Simulation summary

WC (P213); r²SCAN; density 15.33 g/cm³; mean distance to the nearest neighbour 2.202 Å; lattice constant a 4.394 Å; shortest distance from W to another atom 2.202 Å [measured: WC (simple hexagonal, P-6m2): density = 15.7 g/cm³]
ordered Cu4Se2.5S0.5 (F-43m); r²SCAN; density 6.06 g/cm³
ordered Ag2Te0.5Se2.5 (I4/m); r²SCAN; density 7.24 g/cm³; energy above competing phases 17 meV/atom; cohesive energy 2.72 eV/atom; states at Fermi level 0.45 per eV per atom
Ga2AlN3 (Imm2); r2SCAN+rVV10; density 5.24 g/cm³; energy above competing phases 12 meV/atom; cohesive energy 5.04 eV/atom
BiSe3Sn (P2_1/m); r2SCAN+rVV10; density 6.76 g/cm³; energy above competing phases 50 meV/atom; cohesive energy 3.22 eV/atom; states at Fermi level 0.46 per eV per atom
AgCo2Cu (Cm); r²SCAN; density 9.448 g/cm³; mean distance to the nearest neighbour 2.497 Å; lattice constant a 7.393 Å; lattice constant b 7.418 Å; lattice constant c 8.276 Å; β of the conventional cell 116.4 °
Ti7O13 (C2/m); r²SCAN; density 4.05 g/cm³; energy above competing phases 29 meV/atom; cohesive energy 6.75 eV/atom; states at Fermi level 0.23 per eV per atom [measured: Ti7O13 (triclinic, P-1): cohesive energy = 6.5599 eV per atom (0 K)]
ordered Zr0.75Ti0.25F2 (R3m); HSE06+D3; density 4.904 g/cm³; mean distance to the nearest neighbour 2.177 Å; lattice constant a 6.026 Å; lattice constant c 15.29 Å; mean distance from Ti to its 6 nearest neighbours 2.150 Å; mean distance from Zr to its 6 nearest neighbours 2.214 Å
amorphous Si oxynitride with 31% N; a learned potential; density 2.573 g/cm³; number density 77.36 atoms/nm³; mean coordination of the cations 3.998
AgLiSc2Te4 (Ima2); HSE06; density 5.568 g/cm³; mean distance to the nearest neighbour 2.819 Å; lattice constant a 9.910 Å; lattice constant b 9.893 Å; lattice constant c 8.701 Å; mean distance from the Te site to its 5 nearest neighbours 2.892 Å
Bi2Se3 (Fddd); r2SCAN+rVV10; density 7.08 g/cm³; cohesive energy 3.05 eV/atom [measured: Bi2Se3 (R-3m): density = 7500 kg/m³, or 7.5 g/cm³, cohesive energy = 2.62 eV per atom (heats of formation)]
a-Ge–Te–Se (11 at.% Ge, 23 at.% Te and 66 at.% Se); r2SCAN+rVV10 (remark: a learned potential made the glass); density 4.63 g/cm³
CZr2 (Pnma); r²SCAN; density 6.204 g/cm³; mean distance to the nearest neighbour 2.295 Å; lattice constant a 11.04 Å; lattice constant b 3.398 Å; lattice constant c 5.551 Å; mean distance from the Zr site to its 3 nearest neighbours 2.309 Å
BiAlO3 (Pnma), no spin; r²SCAN; density 7.07 g/cm³; cohesive energy 5.06 eV/atom [measured: BiAlO3 (perovskite, R3c): density = 8.201 g/cm³ (from unit-cell volume)]
HfNb3Ga2C2 (P3m1); r2SCAN+rVV10; density 8.76 g/cm³; energy above competing phases 16 meV/atom; cohesive energy 6.75 eV/atom; states at Fermi level 0.35 per eV per atom
AgIr7 (Fm-3m); r²SCAN; density 20.82 g/cm³; mean distance to the nearest neighbour 2.737 Å; lattice constant a 7.740 Å; mean distance from the Ir site to its 12 nearest neighbours 2.737 Å
LaTe2 (P4/nmm), no spin; r2SCAN+rVV10; density 6.85 g/cm³; cohesive energy 4.72 eV/atom; states at Fermi level 0.19 per eV per atom [measured: LaTe2 (Fe2As structure, P4/nmm): density = 6.82 g/cm³]
cubic AlAs, (110) plane strained biaxially by +1.5%; r²SCAN; density 3.618 g/cm³; mean distance to the nearest neighbour 2.468 Å; shortest distance from Al to its first shell of neighbours 2.468 Å; longest distance from Al to its first shell of neighbours 2.486 Å; strain normal to the (110) plane -0.807 % [measured: unstrained AlAs (zincblende, F-43m): density = 3.76 g/cm³ (calculated from lattice parameter)]
ordered Mg0.75Zn0.25S0.25Te0.75 (Pmm2); r²SCAN; density 3.900 g/cm³; mean distance to the nearest neighbour 2.565 Å; lattice constant a 4.361 Å; lattice constant b 8.743 Å; lattice constant c 6.178 Å; mean distance from Mg to its 4 nearest neighbours 2.688 Å
Fe3O16P4 (P2_1/c); r2SCAN+U; density 3.21 g/cm³
Ge (P-4m2); r2SCAN+rVV10; density 5.41 g/cm³; cohesive energy 3.91 eV/atom; states at Fermi level 0.288 per eV per atom [measured: Ge (Fd-3m): cohesive energy = 4.07 eV per atom (sublimation energy); Ge (diamond, Fd-3m): density = 5.327 g/cm³ (298 K)]
Sb2TeU3 (P-3m1); r2SCAN+rVV10; density 9.69 g/cm³; energy above competing phases -10 meV/atom; cohesive energy 5.11 eV/atom; states at Fermi level 0.26 per eV per atom
Pb7Sb2F20 (C2/m); r2SCAN+rVV10; density 7.33 g/cm³; energy above competing phases 23 meV/atom; cohesive energy 4.11 eV/atom
amorphous tantalum niobium oxide (Nb/(Ta+Nb) = 0.08); r2SCAN+rVV10 (remark: a learned potential made the glass); density 7.08 g/cm³
cubic La2O3 (Ia-3); r²SCAN; density 5.88 g/cm³; energy above competing phases -443 meV/atom; cohesive energy 6.96 eV/atom [measured: density = 5.898 g/cm³ (cubic); La2O3 (P-3m1): cohesive energy = 7.052 eV per atom (heats of formation)]
ordered MgAgAs0.5P0.5 (P4/nmm), (2+2) SL; r²SCAN; density 5.594 g/cm³; mean distance to the nearest neighbour 2.663 Å; lattice constant a 4.006 Å; lattice constant c 13.69 Å; mean distance from P to its 9 nearest neighbours 2.773 Å; mean distance from As to its 9 nearest neighbours 2.811 Å
LaMg2MnGaP4 (P21/c); r2SCAN+rVV10; density 3.56 g/cm³; energy above competing phases 119 meV/atom; cohesive energy 3.98 eV/atom
MgSn (P4/mmm); r²SCAN; density 5.06 g/cm³; energy above competing phases 116 meV/atom; cohesive energy 2.56 eV/atom; states at Fermi level 0.38 per eV per atom
La2O4Pt (I4/mmm); r²SCAN; density 8.44 g/cm³; energy above competing phases 76 meV/atom; states at Fermi level 0.27 per eV per atom
a-In0.5Hf0.24Zn0.14Sn0.12Ox; r2SCAN+rVV10 (remark: a learned potential made the glass); density 7.35 g/cm³
Ca2Au3Ga4Sb (P-4m2); r²SCAN; density 8.40 g/cm³
Al2As6GaIn3 (Pmm2); r²SCAN; density 4.981 g/cm³; mean distance to the nearest neighbour 2.514 Å; lattice constant a 4.158 Å; lattice constant b 12.47 Å; lattice constant c 5.898 Å; mean distance from the As site to its 4 nearest neighbours 2.551 Å